First-principles data

SiTe2 [P63/mmc] / LDA (remark: doubtful: it includes the strain energy of another functional's geometry) / total energy relative to the octahedrally coordinated 1T polytype: 172.9 meV per atom